Calculated properties

ZrTaAsS(11-20) slab (space group P3m1) by r2SCAN+rVV10 => surface formation energy 2.2 J m⁻²
Ca5Ni (space group Pnma) by r2SCAN => calculated band gap Eg 0.0 eV
DyNi2P2 (space group I4/mmm) by r2SCAN (remark: metallic, and in good metals electrons carry most of the heat) => K/G 1.72, longitudinal acoustic velocity 5.88 km/s, transverse elastic wave velocity vt 3.37 km/s, average acoustic velocity 3.74 km/s, θD 464 K, κL,min 1.2 W m-1 K-1
ZrNi in contact with H-terminated diamond(100) by r2SCAN => γ_int 1.88 J m⁻²
Ti5Zn2Ga5 (space group C2/m) by r2SCAN => Ti 3d contribution to N(EF) in states per eV per Ti atom 0.91, Zn 3d contribution to N(EF) in states per eV per Zn atom 0.014, Ga 4s contribution to N(EF) in states per eV per Ga atom 0.009, Ga 4p contribution to N(EF) in states per eV per Ga atom 0.10
stannite Cu2HgSiTe4, neutral Cu vacancy, copper-rich environment by r2SCAN+rVV10 => unrelaxed defect formation energy 0.30 eV
ZrAu2Zn6 (space group C2/m) by r2SCAN => Zr 4d contribution to N(EF) in states per eV per Zr atom 1.11, Au 5d contribution to N(EF) in states per eV per Au atom 0.10, Zn 3d contribution to N(EF) in states per eV per Zn atom 0.006
Ag2CdTiTe4 (space group I-42m), temperature: 300, bands: hse06, carriers: holes, doping: 19 by perturbation theory (r2SCAN) => AMSET input high-frequency relative permittivity 10.2
Lu2CBr2 (space group P-3m1) by r2SCAN+rVV10 => centre of gravity of the occupied Br 4p states with respect to the top of the valence band -3.39 eV
BaSrGa2Si2 (space group P-3m1) by r2SCAN => Drude plasma frequency 3.63 eV, root-mean-square Fermi velocity 5.90 ×10⁵ m/s, figure of merit ρ0λ 22.3 ×10⁻¹⁶ Ω m², lowest free-carrier plasma energy 2.52 eV, maximum plasma energy ħω_p 4.08 eV, figure of merit ρλ along the optimal transport axis 17.9 ×10⁻¹⁶ Ω m²
Mg2Pd5SnSi2 (space group P4/mbm) by r2SCAN => maximum ρλ over the transport axes 22.9 ×10⁻¹⁶ Ω m²
potassium hydride (space group R3m) by PBEsol => lowest optical-branch frequency at the BZ center (negative for an imaginary mode) 72.13 cm^-1, ⟨ε∞⟩ 2.856, n_avg (long-wavelength limit, mean over directions) 1.690, optical birefringence (extraordinary minus ordinary) 0.003 [measured: KH (Fm-3m): refractive index = 1.453 (at 589 nm, 298 K)]